Calculated properties

Sr₄Pt₂Cd₆AlGa₇ [I-42m]
functional: DFT-PBEsol
volume of the unit cell (40 atoms): 883.7 Å³

Zn₃Al [C2/m]
functional: DFT (LDA)
volume of the conventional unit cell: 114.5 Å³
number of formula units Z: 2

2H-MoTe₂
functional: rVV10
unit cell volume: 159.5 Å³
number of formula units Z: 2

Na₂CaPd₂ [Immm]
functional: DFT-r2SCAN
cell volume: 229.8 Å³
number of formula units Z: 2
volume per atom: 22.98 Å³

fluorite SrF₂
functional: DFT-PBE
cell volume (12 atoms): 201.5 Å³
volume per atom: 16.79 Å³

B2 CoAl [Pm-3m]
functional: BLYP
unit cell volume: 23.87 Å³
number of atoms in the cell: 2
volume per atom: 11.93 Å³

VPt₂Se₃Te₃ [Cm]
functional: rev-vdW-DF2
conventional cell volume (Z = 2): 422.0 Å³

Ag6Ge6Sb5AsSe18 [P1]
functional: DFT-r2SCAN
conventional cell volume: 916.9 Å³
number of atoms in the cell: 36
volume per atom: 25.47 Å³

RbInSe [P21/m]
functional: DFT-PBEsol
cell volume V (Z = 2): 197.5 Å³

Li₂TaNbO₆ [C2]
functional: revPBE
volume of the conventional unit cell (20 atoms): 257.9 Å³

Sc5Sb4Se [I4/m]
functional: DFT-r2SCAN
conventional cell volume: 488.8 Å³
number of atoms in the cell: 20

Zr₅Ni₂ [C2/c]
functional: DFT-r2SCAN
cell volume: 558.7 Å³
number of formula units Z: 4
volume per atom: 19.95 Å³

ordered Ge₀.₂₅Si₀.₇₅ [P3m1]
functional: PET-OMat-S (machine-learned potential)
unit-cell volume: 84.58 Å³
number of atoms in the cell: 4
volume per atom: 21.15 Å³

Sr₂CaNpN₄ [Fmm2]
functional: DFT-r2SCAN
volume of the unit cell (Z = 4): 524.5 Å³
volume per atom: 16.39 Å³

Ta₂W₉Mo [P-3m1]
functional: DFT-r2SCAN
volume of the conventional unit cell: 194.5 Å³
number of formula units Z: 1

TaNbV₂N₄ [Pmm2]
functional: MACE-MPA-0 (machine-learned potential)
cell volume: 79.81 Å³
number of formula units Z: 1
volume per atom: 9.976 Å³